With optB88-vdW, we obtain for Li2EuGeS4 (I-42m) a spin magnetic moment of Eu of 6.80 μB. With r2SCAN+rVV10, we obtain for RbTbTe2 (R-3m, no. 166) an electron eff. mass (ab plane) of 0.41 m_e and a m<sub>e</sub>* along c of 0.71 m_e. With r2SCAN shifted to the HSE06 gap, we obtain for orthorhombic Pb<sub>2</sub>MgPuO<sub>8</sub> (Cmmm) a direct optical absorption onset E<sub>onset</sub> at 1 μm⁻¹ of 2.94 eV, a calculated excess of the optical onset over the energy gap of 0.29 eV, a direct optical absorption onset E<sub>onset</sub> at 10 μm⁻¹ of 3.77 eV, a direct optical absorption coefficient α at λ = 589 nm of 0.00 per μm and a limiting efficiency of a 0.5-micrometre-thick solar cell based on the direct absorption spectrum of 4.6 %. With r2SCAN, we obtain for trigonal SrCaPd<sub>2</sub>P<sub>2</sub> (P-3m1) a Fermi-level DOS projected onto Sr 4d orbitals (per eV per Sr atom) of 0.25, a Fermi-level DOS projected onto Ca 3d orbitals (per eV per Ca atom) of 0.23, a Fermi-level DOS projected onto Pd 4d orbitals (per eV per Pd atom) of 0.49 and a Fermi-level DOS projected onto P 3p orbitals (per eV per P atom) of 0.72.